Computed values

r2SCAN gives CsLuW2O8 (No. 13) (at 300 K) a third-order anharmonic force in classically sampled thermal configurations as a percent of the harmonic force of 14, a four-phonon share of heat-carrying phonon scattering in per cent of 13 and a coherence contribution to lattice thermal conductivity in percent of 15. PBEsol predicts that W8Hg (I4/mmm) has a V/N of 16.1 A^3/atom. r²SCAN+rVV10 predicts that InSb4Te7 (No. 164) has a σ_abs/V for a small spherical nanoparticle in water at λ = 400–700 nm of 7.4 μm²/μm³ and a σ_abs/V for a small spherical nanoparticle in water at λ = 700–1350 nm of 2.3 μm²/μm³. r2SCAN predicts that spinel zinc gallate (No. 227) has a dω/dP of the highest-frequency phonon of 4.8 cm-1/GPa, a Grüneisen parameter of the highest-frequency mode of 1.35, a minimum mode Grüneisen parameter for frequencies at or above 50 cm-1 of 0.3 and a bulk modulus (K) of 198 GPa. When it is measured, the bulk modulus is 233 GPa (spinel). r2SCAN gives L12 Pt3Cu a Pt-5d N(E_F) per eV per Pt atom of 0.78 and a Cu-3d N(E_F) per eV per Cu atom of 0.31. r²SCAN+U+rVV10 gives Rb3Cu2MnBr8 (P-3m1) a number of electrons in occupied 4p states per Rb atom of 6.0, a centroid of the occupied Rb 4p PDOS (E_F = 0) of -10.43 eV, a number of electrons in occupied 3d states per Cu atom of 9.6, a centroid of the occupied Cu 3d PDOS (E_F = 0) of -1.51 eV, a number of electrons in occupied 3d states per Mn atom of 5.2 and a centroid of the occupied Mn 3d PDOS (E_F = 0) of -4.29 eV. r2SCAN gives YZrCu6 (No. 25) an interband ε_2 at 0.5 eV of 88, an interband ε_2 at 0.75 eV of 52, an interband ε_2 at 1 eV of 36, an interband ε_2 at 1.25 eV of 24, an interband ε_2 at 1.5 eV of 19 and an interband ε_2 at 2 eV of 15. r2SCAN predicts that ZrSnO4 (I-4m2) (at 300 K) has a frequency below which phonons contribute 50% of κ_L in 100 nm grains of 109 cm⁻¹ and a frequency below which phonons contribute 90% of κ_L in 100 nm grains of 281 cm⁻¹. r²SCAN+rVV10 predicts that sodium pentafluorotellurate(IV) (No. 57) has a theoretical density of 4.13 g/cc, a ΔE vs. competing phases of 5 meV per atom and a cohesive energy of 3.70 eV/atom. MACE-MPA-0 (machine-learned potential) predicts that Li2InAlSeS3 (No. 1) has an incompressibility of 39 GPa. LDA gives Sc2AuTl (No. 123) a D(E) averaged from about 0.2 eV below to about 0.2 eV above E_F of 0.891 states/eV per atom and a ⟨v_F⟩ of 3.190 10⁵ m/s. r²SCAN+rVV10 gives GeAsSe (No. 52) (at 300 K) a median mean free path of heat-carrying phonons of 49 nm, a median v_g of heat-carrying phonons of 1.7 km s⁻¹ and a median heat-carrier lifetime of 25 ps. HSE06 predicts that Cs2RbCeCl6 (Fm-3m) has a calculated minimum direct energy gap of 4.52 eV. derived from AMSET without the carriers' screening of phonons (r²SCAN's bands fitted to HSE06's, with spin-orbit coupling), and from the phonons' Boltzmann equation (r²SCAN+rVV10) gives Sr5P8 (No. 12) a p-type zT_max at 600 K with κ_lat extrapolated from 300 K of 0.137. r²SCAN+rVV10 gives C5H6LiN3O3 (No. 14) a shear modulus of elasticity of 13.1 GPa, an elastic modulus (E) of 33.5 GPa, a Poisson's ratio ν of 0.28, a theoretical density of 1.76 g/cc, a bulk modulus of 21.9 GPa and a universal anisotropy of 2.6. r2SCAN gives MnAu3 (No. 139) a plasma energy of 5.10 eV, an rms band velocity at the Fermi level of 7.93 ×10⁵ m/s, a product of resistivity and mean free path of 15.8 ×10⁻¹⁶ Ω m², a smallest principal plasma frequency of 3.66 eV, a maximum Drude plasma frequency of 5.69 eV and a ρλ product along the best axis of 13.0 ×10⁻¹⁶ Ω m². r²SCAN+rVV10 gives Ti5Co2 (C2/c) (+2% uniaxial strain along [010]) an elastic strain energy of 2.289 meV per atom and a σ (uniaxial, tension positive) of 2.141 GPa. r²SCAN+U+rVV10 shifted to the HSE06 gap predicts that Tl6CoCl8 (No. 166) has a n(0) of 1.98, a high-frequency relative permittivity of 3.93, a refractive index n (λ = 589 nm) of 2.06, a constringence of 17, a direct absorption onset at α = 1 μm⁻¹ of 3.37 eV and a calculated absorption onset relative to the band gap of 0.20 eV. r²SCAN+rVV10 gives Mg2GeBi (No. 160) a Bi quadrupolar coupling constant C_Q (absolute value) of 292 MHz and a highest ν_NQR(Bi) of 48.6 MHz. HSE06 gives TaMoC2 (No. 187) (1 + 1 superlattice) (remark: doubtful: it includes the strain energy of another functional's geometry) a ΔH_f of -0.21 eV/atom. r2SCAN gives Ba2PtSn3 (No. 69) a V/N of 33.1 A^3/atom. r2SCAN predicts that interstitial Li in amorphous SnO2 (mean over sites, Fermi level at the valence band's top, against bcc Li) (remark: the same calculation in HSE06 failed its lab check; a learned potential made the glass) has a ΔH_f of the defect, charge state +1 of -4.39 eV. r²SCAN+rVV10 gives amorphous Ge49S37Se14 (remark: a learned potential made the glass; this method failed its lab check; its conductivities tend to be low) an Allen–Feldman thermal conductivity κ_AF at 300 K of 0.235 W m⁻¹ K⁻¹ and a coefficient of thermal diffusivity at 300 K of 0.150 mm²/s. r2SCAN gives In2Ga2BAs5 (No. 119) (+3% uniaxial strain along [110]) a wavenumber of the lowest-lying optical phonon at the Brillouin zone centre (negative if imaginary) of 46.08 cm⁻¹.